Calculations on a neutral Ge vacancy in L12 Ni3Ge (Pm-3m) (Ge-rich) with r2SCAN meta-GGA yield an E_f of 2.93 eV.

Calculations on neutral Va_{Se} (site 1 of 6) in WMo₃S₂Se₆ (Pm) (pure-element reservoirs, 24-atom supercell) with SCAN+rVV10 (remark: doubtful: it includes the strain energy of another functional's geometry) yield an E_f of 2.98 eV.

Calculations on neutral Va_{Cd} in CdAl₂GeAs₄ (I-4) (cadmium-rich environment) with r2SCAN+rVV10 yield an E_f of 2.53 eV.

Calculations on neutral Ti_{Mo} (site 2 of 4) in a sheet of TiMo₄S₈Se₂ (pure-element reservoirs, 30-atom supercell) with HSE06 hybrid DFT (remark: doubtful: it includes the strain energy of another functional's geometry) yield an E_f of -0.88 eV.

Calculations on a neutral F vacancy in silver subfluoride (Ag2F) (P-3m1) (F-rich) with r2SCAN meta-GGA yield an E_f of 3.22 eV.

With HSE06 hybrid DFT, we obtain for neutral Hᵢ in AuCu₅Sn₄ (P1) (pure-element reservoirs, 30-atom supercell) (remark: doubtful: it includes the strain energy of another functional's geometry) an E_f of 0.69 eV.

Calculations on neutral Va_{Cu} in Cu₃PSe₂S₂ (Pmn2₁) (copper-rich environment) with r2SCAN meta-GGA yield an E_f of 0.06 eV.

With PET-MAD-S 1.6 (machine-learned potential), we obtain for neutral Cdᵢ in Na₂CdBr₄ (Cmmm) (pure-element reservoirs, 28-atom supercell) an E_f of 1.21 eV.

Calculations on a neutral Rb vacancy (16-fold site) in Rb4Au2O (C2/m) (35-atom cell, from the pure elements) with HSE06 hybrid DFT (remark: doubtful: it includes the strain energy of another functional's geometry) yield an E_f of 1.76 eV.

Calculations on neutral Hᵢ in Ta₄CN (C2/m) (pure-element reservoirs, 36-atom supercell) with SG4 (remark: doubtful: it includes the strain energy of another functional's geometry) yield an E_f of -0.01 eV.

Calculations on neutral Va_{Ta} (site 3 of 5) in Ta₇NbC₈ (P2/m) (pure-element reservoirs, 32-atom supercell) with r2SCAN meta-GGA yield an E_f of 4.23 eV.

Calculations on a neutral Ga vacancy in NdGaO3 (Pnma) (Ga-rich) with r2SCAN meta-GGA yield an E_f of 9.33 eV.